Computed values

## Si: the Si(001) surface with 2 Br and 1 H added, and 2 Si removed, structure 27df1b
PBEsol results
total energy change from the initial state: 0.41 eV

## AlN supercell with 1 extra C, 1 missing Al and 2 missing N (net charge +1, configuration 962850)
r²SCAN results
total energy change from the initial state: -3.79 eV

## SiO2: α-quartz with 2 H added, structure ad3efa
PBEsol results
total energy change from the initial state: 0.20 eV

## InP: InP with 1 Mg, 1 P and 1 Zn added, and 2 In removed, in charge state −1, structure afd1a5
PBEsol results
total energy change from the initial state: -1.38 eV

## SiC: 4H-SiC with 1 C and 2 N added, structure f96e6e
PBEsol results
total energy change from the initial state: -2.35 eV

## HfO2: monoclinic HfO2 with 2 F and 1 N added, and 2 O removed, in charge state −1, structure 810caa
PBEsol results
total energy change from the initial state: 0.41 eV

## GaN: the GaN(10−10) surface with 1 Ga and 4 H added, structure 226ca0
PBEsol results
total energy change from the initial state: -0.85 eV

## Al2O3: α-Al2O3 with 1 C and 2 Ga added, and 1 Al and 1 O removed, in charge state −1, structure 12e3c4
PBEsol results
total energy change from the initial state: -0.68 eV

## MgO: MgO with 1 C and 2 H added, and 1 Mg removed, in charge state +2, structure 22c558
PBEsol results
total energy change from the initial state: -1.12 eV

## ZrO2: monoclinic ZrO2 with 1 C and 2 Y added, and 2 Zr removed, structure d99a09
r²SCAN results
total energy change from the initial state: -1.01 eV